Calculated properties

## F7NaNp2 in C2/m, #12
r2SCAN results
net spin moment: 0.00 μ_B/atom

## Mn6SiV5 in Cmmm, #65
r2SCAN results
net spin moment: 0.42 μ_B/atom